First-principles data

## BiSbAlS4I (space group #8)
HSE06+D3(BJ) results
lowest Γ-point phonon frequency excluding acoustic modes (imaginary reported as negative): 52.63 cm⁻¹